Within r²SCAN+rVV10 with HSE06 band edges, a rhodium vacancy defect (Vac_Rh) in FRhS [#156] (at the chemical potential limit most favorable to the defect) is found to have a charge-state -1 formation energy (EF at the VB maximum) of 3.04 eV, a charge-state -2 formation energy (EF at the VB maximum) of 4.99 eV and a charge-state -3 formation energy (EF at the VB maximum) of 7.17 eV.
A dysprosium substitutional on strontium (Dy_Sr) in gamma-GeSe4Sr2 (4a site (0, 0, 0), most favorable growth conditions for the defect) was studied in r²SCAN+rVV10 with HSE06 band edges, where its charge-state +1 formation energy (EF at the VB maximum) equals -0.79 eV and its charge-state -1 formation energy (EF at the VB maximum) equals 3.88 eV.